orthorhombic ordered In0.5Al0.5P0.5As0.5 in Pmm2 (-1.5% axial strain in the [001] direction) was studied in PBEsol (remark: doubtful), where its one-third of the trace of the high-frequency dielectric tensor equals 10.61 and its orientationally averaged refractive index in the long-wavelength limit equals 3.257.
trigonal Zr2HfGeC4 in P3m1 was studied in PBEsol (remark: doubtful), where its one-third of the trace of the high-frequency dielectric tensor equals 15.49, its mean κ_lat (T = 300 K) equals 36.18 W/mK, its κ_lat ⊥ c at 300 K equals 46.31 W/mK, its lattice thermal conductivity κL along c at 300 K equals 15.93 W/mK, its direction-averaged lattice contribution to the thermal conductivity at 300 K with every element isotopically pure equals 41.98 W/mK and its orientationally averaged refractive index in the long-wavelength limit equals 3.936.